IrRh2Ti in P4/mmm; PET-MAD-S 1.6 (machine-learned potential); conventional cell volume (Z = 1): 56.35 Å³
InGaSe3 in P63/mmc; MACE-MPA-0 (machine-learned potential); unit cell volume (10 atoms): 255.9 Å³; volume per atom: 25.59 Å³
antiperovskite Ca3NSb; PBE+D3; cell volume V (5 atoms): 111.9 Å³; volume per atom: 22.38 Å³
Ni2Pd4Pt3 in Fmm2; DFT-HSE06 (remark: doubtful); unit cell volume (Z = 4): 519.6 Å³; volume per atom: 14.43 Å³
Bi4Te3 in R-3m; rVV10; cell volume (hexagonal axes): 1531 Å³; number of formula units Z: 6
V5Zr4 in I4/mmm; DFT-PBEsol; cell volume V: 303.8 Å³; number of atoms in the cell: 18; volume per atom: 16.88 Å³
AgAlCl4 in I-4; r2SCAN+rVV10; unit cell volume (Z = 2): 318.6 Å³; volume per atom: 26.55 Å³
Ba4Co2Cr2O9 in Fmm2; PBE+U; cell volume: 1044 Å³; number of atoms in the cell: 68; volume per atom: 15.35 Å³
Au2Br4CsRb5 in C2/m; r2SCAN+D4; cell volume (24 atoms): 1015 Å³
Ba2AgCu4Sb3 in P-4m2; DFT-PBEsol; unit-cell volume: 220.3 Å³; number of formula units Z: 1
Al3Ga2IrSc3 in P-62m; PET-OMat-S (machine-learned potential); unit cell volume: 160.5 Å³; number of atoms in the cell: 9; volume per atom: 17.83 Å³
Br6Cd2CsRb in R32; r2SCAN+rVV10; cell volume (hexagonal axes): 978.6 Å³; number of atoms in the cell: 30; volume per atom: 32.62 Å³
GePtSiY in Cmcm; DFT-PBEsol; unit-cell volume (Z = 4): 295.2 Å³
HfSi4Ti in F222; PET-OMat-S (machine-learned potential); unit cell volume: 366.5 Å³; number of atoms in the cell: 24
GaN2Y in I4_1/amd; PET-OMat-S (machine-learned potential); conventional cell volume: 202.8 Å³; number of formula units Z: 4
CuFe2Hf3 in P4/mmm; DFT-PBEsol; unit cell volume (Z = 1): 92.91 Å³; volume per atom: 15.48 Å³